First-principles data

Task: estimate the PBEsol+DMFT result for Ti4NbCo5 (P4/mmm).
Answer: electronic heat capacity coefficient γ 48.89 mJ/(mol K²)

Q: What does PBEsol+DMFT give for tetragonal Ga2LaNi2 (I4/mmm, no. 139) (on the lattice of LaAg2Ga2)?
A: The electronic heat capacity coefficient γ is 11.980 mJ/(mol K²).

Task: estimate the PBEsol+DMFT result for tetragonal CaCoP2Rh (I-4m2, no. 119).
Answer: electronic heat capacity coefficient γ 11.570 mJ/(mol K²)

Q: What does PBEsol+DMFT give for cubic perovskite BaMoO3 (-2% uniaxial strain along [111])?
A: The electronic heat capacity coefficient γ is 8.095 mJ/(mol K²).

Q: What does PBEsol+DMFT give for orthorhombic AuIrPtTi (Pmmm, no. 47)?
A: The electronic heat capacity coefficient γ is 2.524 mJ/(mol K²).

Task: estimate the PBEsol+DMFT result for tetragonal Ag3Mg2Nb (P4/mmm, no. 123) (on the lattice of Mg2NbPd3).
Answer: electronic heat capacity coefficient γ 7.098 mJ/(mol K²)

Q: What does PBEsol+DMFT give for monoclinic NiPTi2 (P2_1/m, no. 11)?
A: The electronic heat capacity coefficient γ is 7.480 mJ/(mol K²).

Task: estimate the PBEsol+DMFT result for tetragonal VW2Zr (P4/mmm, no. 123) (on the lattice of NbVW2).
Answer: electronic heat capacity coefficient γ 11.708 mJ/(mol K²)

Q: What does PBEsol+DMFT give for Co3Ni2Ag3 (Cmmm)?
A: The electronic heat capacity coefficient γ is 282.56 mJ/(mol K²).

Q: What does PBEsol+DMFT give for cubic Fe4MgV (F-43m, no. 216) (on the lattice of MgTiFe4)?
A: The electronic heat capacity coefficient γ is 85.56 mJ/(mol K²).

Q: What does PBEsol+DMFT give for MnGa6 (Cmcm)?
A: The electronic heat capacity coefficient γ is 5.159 mJ/(mol K²).

Q: What does PBEsol+DMFT give for a sheet of Co2NiTe6 (P-31m) (2 layers)?
A: The electronic heat capacity coefficient γ is 9.252 mJ/(mol K²).

Task: estimate the PBEsol+DMFT result for monoclinic CNNbV (C2/m, no. 12).
Answer: electronic heat capacity coefficient γ 4.476 mJ/(mol K²)

Measurements on unstrained NV (B1, Fm-3m) find a Sommerfeld coefficient of 8.6 mJ/(mol K²) (low-temperature specific heat).
Task: estimate the PBEsol+DMFT result for tetragonal NV (I4/mmm, no. 139) (on the lattice of FeN).
Answer: electronic heat capacity coefficient γ 5.054 mJ/(mol K²)

Q: What does PBEsol+DMFT give for monoclinic Co2Ge4Nb3 (C2/m, no. 12) (on the lattice of Co2Hf3Ge4)?
A: The electronic heat capacity coefficient γ is 36.756 mJ/(mol K²).

Task: estimate the PBEsol+DMFT result for cubic MoSi (P2_13, no. 198).
Answer: electronic heat capacity coefficient γ 3.662 mJ/(mol K²)

Q: What does PBEsol+DMFT give for the (101) surface of Co2CuAl4 (I4/mmm) (11.0 Å film)?
A: The electronic heat capacity coefficient γ is 39.718 mJ/(mol K²).

In the lab, NbC0.5 (alloy, orthorhombic) shows a Sommerfeld coefficient of 0.839 mJ/(mol K²).
Task: estimate the PBEsol+DMFT result for trigonal CNb2 (P-3m1, no. 164).
Answer: electronic heat capacity coefficient γ 2.946 mJ/(mol K²)

Experimentally, unstrained Nb3Al (Pm-3n) has a Sommerfeld coefficient of 30.128 mJ/(mol K²) (annealed at 700 C).
Task: estimate the PBEsol+DMFT result for Nb3Al (P4/mmm) (+3% shear strain between [110] and [001]).
Answer: electronic heat capacity coefficient γ 7.496 mJ/(mol K²)

When VC0.5 (alloy, orthorhombic, Pbcn) is measured, the Sommerfeld coefficient is 2.27 mJ/(mol K²).
Task: estimate the PBEsol+DMFT result for orthorhombic CV2 (Pbcn, no. 60).
Answer: electronic heat capacity coefficient γ 4.596 mJ/(mol K²)

Task: estimate the PBEsol+DMFT result for the (10-10) surface of Ti5Co7 (P-3m1) (8.2 Å film).
Answer: electronic heat capacity coefficient γ 59.66 mJ/(mol K²)

In the lab, Ta0.5Nb0.5 (alloy, Im-3m) shows a Sommerfeld coefficient of 6.3 mJ/(mol K²).
Q: What does PBEsol+DMFT give for monoclinic ordered Ta0.5Nb0.5 (P2_1/m, no. 11)?
A: The electronic heat capacity coefficient γ is 3.400 mJ/(mol K²).

Task: estimate the PBEsol+DMFT result for a (110) slab of tetragonal Al4Fe5Si (P4/mmm, no. 123) (6.0 Å film).
Answer: electronic heat capacity coefficient γ 136.1 mJ/(mol K²)

Q: What does PBEsol+DMFT give for tetragonal As2ErP2Pd2Y (P4mm, no. 99) (1 + 1 superlattice)?
A: The electronic heat capacity coefficient γ is 14.192 mJ/(mol K²).

Q: What does PBEsol+DMFT give for monoclinic Hf2S5SeV (Cm, no. 8)?
A: The electronic heat capacity coefficient γ is 44.028 mJ/(mol K²).

Task: estimate the PBEsol+DMFT result for VNiPtSi3 (I212121).
Answer: electronic heat capacity coefficient γ 13.260 mJ/(mol K²)

Task: estimate the PBEsol+DMFT result for tetragonal CaCuFeP2 (I-4m2, no. 119) (remark: not the ground state).
Answer: electronic heat capacity coefficient γ 35.885 mJ/(mol K²)

Q: What does PBEsol+DMFT give for orthorhombic CoCu2In2 (Fmmm, no. 69)?
A: The electronic heat capacity coefficient γ is 33.845 mJ/(mol K²).

When AlNi2Ti (Heusler, Fm-3m) is measured, the Sommerfeld coefficient is 13.368 mJ/(mol K²).
Task: estimate the PBEsol+DMFT result for tetragonal AlNi2Ti (P4/mmm, no. 123).
Answer: electronic heat capacity coefficient γ 9.388 mJ/(mol K²)

Task: estimate the PBEsol+DMFT result for a (001) slab of orthorhombic CuPd8Si2 (Immm, no. 71) (5.7 Å film).
Answer: electronic heat capacity coefficient γ 17.56 mJ/(mol K²)

In experiments on B2Cr (P6/mmm), the Sommerfeld coefficient is 13.59 mJ/(mol K²).
Q: What does PBEsol+DMFT give for AlB2-type B2Cr (P6/mmm, no. 191)?
A: The electronic heat capacity coefficient γ is 17.976 mJ/(mol K²).

Task: estimate the PBEsol+DMFT result for tetragonal Ga2MoTa2V (P-4m2, no. 115) (on the lattice of Hf2VMoGa2).
Answer: electronic heat capacity coefficient γ 6.144 mJ/(mol K²)